Calculated properties

Task: estimate the r2SCAN+rVV10 result for NaSb2 (space group C2/m).
Answer: E above hull 14 meV per atom, cohesive energy 2.52 eV atom⁻¹, calculated density 4.83 g/cc and ΔE_f with SOC -0.278 eV atom⁻¹

Task: estimate the r2SCAN+rVV10 result for C30H34 (space group P-1).
Answer: E above hull 145 meV per atom, cohesive energy 4.88 eV atom⁻¹ and calculated density 1.20 g/cc